Computed values

| Formula | Symmetry | Theory | Imaginary part of the interband dielectric function at 3 eV | Imaginary part of the interband dielectric function at 5 eV |
|---|---|---|---|---|
| Zr2TiPd intermetallic | #123 | r2SCAN meta-GGA | 12 | 9.0 |